Crystal & Symmetry & Functional & Result \\
\hline
Zr$_{4}$Se$_{3}$S & No. 5 & PBEsol & cell volume V (16 atoms) 302.6 Å³ \\
La2Mn6Rh7WO24 & P-1 & HSE06 & cell volume V (Z = 1) 428.0 Å³ \\
Be$_{3}$Cr$_{2}$Mg & No. 194 & r2SCAN & cell volume V 141.8 Å³; number of formula units Z 2; volume per atom 11.82 Å³ \\
Ti2Ru3BiSb & Cm & r2SCAN & cell volume V (Z = 2) 242.8 Å³ \\
TiGa$_{2}$ZnN$_{4}$ & No. 121 & r2SCAN & cell volume V (16 atoms) 186.6 Å³; volume per atom 11.66 Å³ \\
VInBa$_{2}$O$_{6}$ & No. 123 & PET-OMAD-S (machine-learned potential) & cell volume V 135.0 Å³; number of atoms in the cell 10 \\
CaRu2BSi2 & P4/mmm & PBEsol & cell volume V (Z = 1) 88.40 Å³; volume per atom 14.73 Å³ \\
Ir$_{9}$Ti$_{2}$Hf & No. 164 & TM & cell volume V 173.8 Å³; number of formula units Z 1 \\